rocksalt neodymium(III) nitride, holes by HSE06 => maximum power factor divided by relaxation time at 300 K with a Seebeck coefficient magnitude of at least 100 μV/K 27 ×10¹⁰ W/(m K² s)
Ag1 F4 Y1 (P4/mmm), holes by HSE06 + SOC (remark: The holes are so heavy that they may hop rather than move in bands, which the calculation assumes) => maximum S²σ/τ at 300 K 10 ×10¹⁰ W/(m K² s), maximum S²σ/τ at 600 K 8.5 ×10¹⁰ W/(m K² s), maximum S²σ/τ at 900 K 7.5 ×10¹⁰ W/(m K² s)
zinc hexafluoroarsenate (P-1), holes by r2SCAN + SOC (remark: The holes are so heavy that they may hop rather than move in bands, which the calculation assumes) => maximum S²σ/τ at 300 K 12 ×10¹⁰ W/(m K² s), maximum S²σ/τ at 600 K 10 ×10¹⁰ W/(m K² s), maximum S²σ/τ at 900 K 8.6 ×10¹⁰ W/(m K² s)
Cd2 Hg1 O3 (R-3m), electrons by HSE06 + SOC => maximum S²σ/τ at 300 K 2.0 ×10¹⁰ W/(m K² s), maximum S²σ/τ at 600 K 5.4 ×10¹⁰ W/(m K² s), maximum S²σ/τ at 900 K 9.9 ×10¹⁰ W/(m K² s)
Dy1 K1 S2 (R-3m), holes by r2SCAN + SOC => maximum S²σ/τ at 300 K 7.8 ×10¹⁰ W/(m K² s), maximum S²σ/τ at 600 K 20 ×10¹⁰ W/(m K² s), maximum S²σ/τ at 900 K 40 ×10¹⁰ W/(m K² s)
double perovskite Ba2ZnMoO6, holes by HSE06 + SOC => maximum S²σ/τ at 300 K 74 ×10¹⁰ W/(m K² s), maximum S²σ/τ at 600 K 110 ×10¹⁰ W/(m K² s), maximum S²σ/τ at 900 K 120 ×10¹⁰ W/(m K² s)
Sn2 Te5 (C2/m), electrons by HSE06 + SOC => maximum S²σ/τ at 300 K 15 ×10¹⁰ W/(m K² s), maximum S²σ/τ at 600 K 35 ×10¹⁰ W/(m K² s), maximum S²σ/τ at 900 K 51 ×10¹⁰ W/(m K² s)
low kalsilite (KAlSiO4), electrons by r2SCAN + SOC => maximum S²σ/τ at 300 K 2.9 ×10¹⁰ W/(m K² s), maximum S²σ/τ at 600 K 8.3 ×10¹⁰ W/(m K² s), maximum S²σ/τ at 900 K 15 ×10¹⁰ W/(m K² s)
As2 O9 Zr2 (C2/m), holes by r2SCAN + SOC => maximum S²σ/τ at 300 K 9.5 ×10¹⁰ W/(m K² s), maximum S²σ/τ at 600 K 18 ×10¹⁰ W/(m K² s), maximum S²σ/τ at 900 K 19 ×10¹⁰ W/(m K² s)
As2 Ge2 Se5 (P-3m1), holes by r2SCAN + SOC (remark: The undoped crystal's own electrons and holes change the coefficient by 10 μV/K or more up to 10¹⁹ per cm³ at 600 K and up to 10¹⁹ at 900 K, and the second set's often at heavier doping and lower temperature too. Those values hang on the gap, and on giving electrons and holes the same relaxation time. r2SCAN usually makes a gap too narrow. HSE06 gives these bands a gap of 0.70 eV) => maximum S²σ/τ at 300 K 28 ×10¹⁰ W/(m K² s), maximum S²σ/τ at 600 K 65 ×10¹⁰ W/(m K² s), maximum S²σ/τ at 900 K 86 ×10¹⁰ W/(m K² s)
Sr4Al6O12Te sodalite, holes by HSE06 + SOC (remark: The holes are so heavy that they may hop rather than move in bands, which the calculation assumes) => maximum S²σ/τ at 300 K 7.1 ×10¹⁰ W/(m K² s), maximum S²σ/τ at 600 K 5.5 ×10¹⁰ W/(m K² s), maximum S²σ/τ at 900 K 4.1 ×10¹⁰ W/(m K² s)
O10 Sn3 Ti2 (Cmm2), holes by r2SCAN + SOC => maximum S²σ/τ at 300 K 3.6 ×10¹⁰ W/(m K² s), maximum S²σ/τ at 600 K 8.6 ×10¹⁰ W/(m K² s), maximum S²σ/τ at 900 K 15 ×10¹⁰ W/(m K² s)